crystal, symmetry, case, method, remark, result
Cu4La2CaSi4, Immm, "point defect Va_{Cu}⁰ (4-fold site), 33-atom supercell", N12, -, "near-Fermi-level density of states (DOS, window half-width ≈ 0.4 eV) 0.487 states/eV per atom"
SrNiRuSiGe, Imm2, 1 + 1 superlattice, r2SCAN, -, "near-Fermi-level density of states (DOS, window half-width ≈ 0.4 eV) 0.390 states/eV per atom"
A15 PtTi3, -, -, SCAN+rVV10, -, "near-Fermi-level density of states (DOS, window half-width ≈ 0.4 eV) 1.129 states/eV per atom"
VTi5C3, Cmmm, -, vdW-DF2, -, "near-Fermi-level density of states (DOS, window half-width ≈ 0.4 eV) 0.726 states/eV per atom"
Mn2SrBaO5, P4/mmm, "point defect Ti_{Mn}, 1 out of 8", r²SCAN+rVV10, not the ground state, "near-Fermi-level density of states (DOS, window half-width ≈ 0.4 eV) 0.137 states/eV per atom; near-E_F spin polarization 97.68 %; total spin magnetic moment of the cell 29 μB; highest spin moment of any atom 3.642 μB"
D03 Fe3Ga, Fm-3m, "Cu substituting for Fe (next to 8 Fe), 1 in 24", PBEsol, -, "near-Fermi-level density of states (DOS, window half-width ≈ 0.4 eV) 0.933 states/eV per atom; near-E_F spin polarization -30.06 %; highest spin moment of any atom 2.430 μB"
NbVW2, F-43m, "neutral V vacancy, 32-atom cell", HSE12, -, "near-Fermi-level density of states (DOS, window half-width ≈ 0.4 eV) 0.630 states/eV per atom"
MgCo2B2, I4/mmm, "In substituting for Mg, 1 in 5", PBEsol, -, "near-Fermi-level density of states (DOS, window half-width ≈ 0.4 eV) 0.282 states/eV per atom"
VMo3S4Te4, Imm2, "point defect Va_{S}⁰ (next to 2 Mo and 1 V), 24-atom supercell", rVV10, doubtful: it relaxed to a cell whose proportions differ from the given one's by over 8%, "near-Fermi-level density of states (DOS, window half-width ≈ 0.4 eV) 0.310 states/eV per atom"
W2NbTaS8, P-6m2, "point defect Sb_{S} (site 2 of 4), 1 out of 24", r2SCAN, -, "near-Fermi-level density of states (DOS, window half-width ≈ 0.4 eV) 0.493 states/eV per atom"
Zn2CuAu2Zr, C2/m, -, HSE06, -, "near-Fermi-level density of states (DOS, window half-width ≈ 0.4 eV) 0.445 states/eV per atom"
Ta3Te2, I4/mmm, -, HSE06+D3(BJ), -, "near-Fermi-level density of states (DOS, window half-width ≈ 0.4 eV) 0.440 states/eV per atom"